Within r2SCAN, Zr3B2 (P6_3/mmc, #194) is found to have a unit cell volume (Z = 4) of 312.4 Å³.
CdAlSbSe (R3m, #160) was studied in PBEsol, where its unit cell volume (hexagonal axes) equals 343.5 Å³ and its number of atoms in the cell equals 12.
Within PBEsol, TiMo2N (P4/nmm) is found to have a unit cell volume of 100.2 Å³ and a number of atoms in the cell of 8.
MnGa2Al (Fm-3m) was studied in PBE (remark: not the ground state), where its unit cell volume equals 263.8 Å³ and its number of formula units Z equals 4.
FeCo4Pt6Cu (Pmm2, #25) was studied in MACE-MPA-0 (machine-learned potential), where its unit cell volume equals 164.2 Å³ and its number of atoms in the cell equals 12.
Ba3InS4Cl (I4/mcm) was studied in r2SCAN+rVV10, where its unit cell volume (Z = 4) equals 1003 Å³.
Be (P63/mmc) was studied in MACE-MPA-0 (machine-learned potential), where its unit cell volume (2 atoms) equals 15.52 Å³ and its volume per atom equals 7.759 Å³.
AlSb (Pmmn, #59) was studied in LDA, where its unit cell volume equals 90.29 Å³, its number of atoms in the cell equals 4 and its volume per atom equals 22.57 Å³.
Within r2SCAN, YScAl (Cmcm) is found to have a unit cell volume of 288.6 Å³ and a number of atoms in the cell of 12.
Cs7CdBC57 (Pm, #6) was studied in r2SCAN, where its unit cell volume (66 atoms) equals 943.8 Å³.
Ba4EuHf4S13 (I4/mmm, #139) was studied in PBE+U, where its unit cell volume (Z = 2) equals 1132 Å³.
Within PBEsol, Ti8Zn (I4/mmm, #139) is found to have a unit cell volume of 291.4 Å³, a number of atoms in the cell of 18 and a volume per atom of 16.19 Å³.
Ir2Co2P (Ccc2, #37) was studied in PBE, where its unit cell volume equals 258.6 Å³, its number of formula units Z equals 4 and its volume per atom equals 12.93 Å³.
Cs2CdO2 (I4/mmm, #139) was studied in r2SCAN+rVV10, where its unit cell volume equals 273.8 Å³ and its number of atoms in the cell equals 10.
Within PBEsol, HfTi3Si8 (Pmm2, #25) is found to have a unit cell volume of 173.1 Å³ and a number of atoms in the cell of 12.
Within PBEsol, CdZnGe2O6 (R3) is found to have a unit cell volume (hexagonal axes) of 320.4 Å³, a number of atoms in the cell of 30 and a volume per atom of 10.68 Å³.
LuAgSe2 (P2_12_12_1, #19) was studied in PBEsol, where its unit cell volume equals 365.5 Å³ and its number of atoms in the cell equals 16.
Within r2SCAN, V6CoSe2 (P-62m, #189) is found to have a unit cell volume (9 atoms) of 121.1 Å³.
Within PBEsol, Ti2GeN (P6_3/mmc, #194) is found to have a unit cell volume of 99.95 Å³, a number of atoms in the cell of 8 and a volume per atom of 12.49 Å³.
Within GFN1-xTB (tight binding), Mo4S5Se3 (Pm, #6) (remark: doubtful: it relaxed to a cell whose proportions differ from the given one's by over 8%) is found to have a unit cell volume (12 atoms) of 225.2 Å³.
Within r2SCAN, ScZr2Mn9 (C2, #5) is found to have a unit cell volume of 396.0 Å³, a number of formula units Z of 2 and a volume per atom of 16.50 Å³.
Within WC, Au (Im-3m, #229) is found to have a unit cell volume of 34.84 Å³, a number of atoms in the cell of 2 and a volume per atom of 17.42 Å³.
Li2MgCdP2 (P-4m2, #115) was studied in HSE06, where its unit cell volume equals 109.8 Å³ and its number of formula units Z equals 1.
Within r2SCAN0, rock-salt LiBr (Fm-3m) is found to have a unit cell volume of 163.3 Å³ and a number of formula units Z of 4.
Pb2Bi2S5 (P-3m1, #164) was studied in r2SCAN+rVV10, where its unit cell volume equals 235.3 Å³ and its number of atoms in the cell equals 9.
Within r2SCAN, Rh4Ir (I4/m, #87) is found to have a unit cell volume (Z = 2) of 138.0 Å³.
Within r2SCAN, Sc5HfN6 (C2/m, #12) is found to have a unit cell volume (Z = 2) of 273.2 Å³.
Ti2Nb2Ru (I4/mmm, #139) was studied in mBEEF, where its unit cell volume (Z = 2) equals 159.7 Å³ and its volume per atom equals 15.97 Å³.
NdHTe (P4/nmm) was studied in r2SCAN+rVV10, where its unit cell volume equals 127.3 Å³ and its number of atoms in the cell equals 6.
HfGeTe (P4/nmm, #129) was studied in r2SCAN+rVV10, where its unit cell volume (6 atoms) equals 126.8 Å³.
Within SevenNet-0 (machine-learned potential), ZrTiO4 (P2/c, #13) is found to have a unit cell volume (12 atoms) of 159.9 Å³.
Within r2SCAN+rVV10, Pb5Ti6SnO18 (P4mm) is found to have a unit cell volume (30 atoms) of 384.3 Å³ and a volume per atom of 12.81 Å³.